Q: What does r2SCAN+U give for SnSc₂FeO₆ (P1) (evaluated at temperature T = 300 K)?
A: The lattice thermal conductivity κL is 8.6 W/mK, the lattice contribution to thermal conductivity in the isotopically pure limit is 8.7 W/mK, the lattice thermal conductivity at a grain size of 100 nm is 5.2 W/mK, the phonon thermal diffusivity is 3.1 mm²/s, the isochoric volumetric heat capacity is 2.75 MJ/(m³ K) and the heat-capacity-weighted anharmonic linewidth (% of frequency) is 1.7.

Task: estimate the DFT-r2SCAN result for Ag₂B₂SeS₃ (C2) (evaluated at temperature T = 300 K).
Answer: lattice thermal conductivity along the a axis 1.4 W/mK, κL along b 1.6 W/mK and lattice thermal conductivity κl in the c direction 1.5 W/mK

Task: estimate the DFT-r2SCAN result for Al₂Rb₂Sb₂O₇ (P3̄m1) (evaluated at temperature T = 300 K).
Answer: lattice thermal conductivity along the a axis 3.8 W/mK, κL along b 3.8 W/mK and lattice thermal conductivity κl in the c direction 1.6 W/mK

Task: estimate the r2SCAN+U result for Mn₃Mg₈O₁₁ (R3̄m) (evaluated at temperature T = 300 K).
Answer: lattice thermal conductivity κL 12 W/mK, lattice contribution to thermal conductivity in the isotopically pure limit 13 W/mK, lattice thermal conductivity at a grain size of 100 nm 9.6 W/mK, phonon thermal diffusivity 3.7 mm²/s, isochoric volumetric heat capacity 3.29 MJ/(m³ K) and heat-capacity-weighted anharmonic linewidth (% of frequency) 1.5